Simulation summary

Within r2SCAN+SOC, Ti2NbWN2 (P4mm) is found to have a V/N of 12.3 Å3/atom. NaB3H8 (Pmn21) was studied in HSE, where its calculated bandgap energy equals 6.94 eV.